DFT results

Within r2SCAN, K₃Pd₆B₂ (R3̄m) is found to have a magnetization M of 0.00 μ_B/atom.
AgCaF3 (R3c) was studied in r2SCAN+rVV10, where its magnetization M equals 0.00 μ_B/atom.
Ba₂MoO₅ (P4mm) was studied in optB86b-vdW, where its magnetization M equals 0.00 μ_B/atom.
Within PBEsol, W₂BeB₃ (Pmm2) is found to have a magnetization M of 0.00 μ_B/atom.
Within r2SCAN, rubidium triborate (RbB₃O₅) (C2) is found to have a magnetization M of 0.00 μ_B/atom.
Sr₂PtH₆ (I4/mmm) was studied in r2SCAN, where its magnetization M equals 0.00 μ_B/atom.
Within PBE, NaTa₃N₅ (Cmcm) is found to have a magnetization M of 0.00 μ_B/atom.
Within r2SCAN, SrAuSn₃ (I4mm) is found to have a magnetization M of 0.00 μ_B/atom.
PbSb(BF4)F6 (P1) was studied in r2SCAN+rVV10, where its magnetization M equals 0.00 μ_B/atom.
KEr₂CuSe₄ (Cmcm) was studied in r2SCAN (remark: 4f moments left out), where its magnetization M equals 0.00 μ_B/atom.
Rb2Sn2S5 (Cmcm) was studied in r2SCAN+rVV10, where its magnetization M equals 0.00 μ_B/atom.
Within HSE06, AuPO₃ (Cc) is found to have a magnetization M of 0.00 μ_B/atom.
Yb₂TlPb₂ (Cmmm) was studied in r2SCAN, where its magnetization M equals 0.00 μ_B/atom.
Within r2SCAN+rVV10, Bi₂AcO₄I (P4/mmm) is found to have a magnetization M of 0.00 μ_B/atom.
Within r2SCAN+rVV10, barium hydride iodide (BaHI) (P6̄m2) is found to have a magnetization M of 0.00 μ_B/atom.
LiVF₅ (C2/c) was studied in r2SCAN+U (remark: the magnetic order is undecided), where its magnetization M equals 0.14 μ_B/atom.
Within r2SCAN+U+rVV10, MnCO3 (P2/c) is found to have a magnetization M of 0.00 μ_B/atom.
Within PBE, Tb2ReOs3 (P63/mmc) (remark: 4f moments left out) is found to have a magnetization M of 0.00 μ_B/atom.
Within r2SCAN+rVV10, RhSbSe₂S (Pnma) is found to have a magnetization M of 0.00 μ_B/atom.
Within r2SCAN, Li₂PdH₆ (Fm3̄m) is found to have a magnetization M of 0.00 μ_B/atom.
Bi4MnTe4 (R-3m) was studied in r2SCAN+rVV10, where its magnetization M equals 0.00 μ_B/atom.
Within r2SCAN, HfIrSi (P-62m) is found to have a magnetization M of 0.00 μ_B/atom.
RhPtGa3 (P3m1) was studied in r2SCAN, where its magnetization M equals 0.00 μ_B/atom.
Ba3TiS4F2 (P-1) was studied in r2SCAN, where its magnetization M equals 0.00 μ_B/atom.
Li₅AlTe₄ (P2₁/m) was studied in PBE+D3, where its magnetization M equals 0.00 μ_B/atom.
Within r2SCAN, PmMg₃Bi₃ (P6₃/mmc) (remark: 4f moments left out) is found to have a magnetization M of 0.00 μ_B/atom.
InAlCl₆ (C2) was studied in r2SCAN+rVV10, where its magnetization M equals 0.00 μ_B/atom.
AgScS₂ (Pnma) was studied in r2SCAN, where its magnetization M equals 0.00 μ_B/atom.
Within r2SCAN, Sc₃Co₂NiC₃ (Ama2) is found to have a magnetization M of 0.06 μ_B/atom.
Within r2SCAN+U+rVV10, manganese monobromide (MnBr) (C2/m) is found to have a magnetization M of 0.00 μ_B/atom.
KTa₃O₅F₆ (R32) was studied in r2SCAN, where its magnetization M equals 0.00 μ_B/atom.
KSeO3 (P321) was studied in r2SCAN, where its magnetization M equals 0.00 μ_B/atom.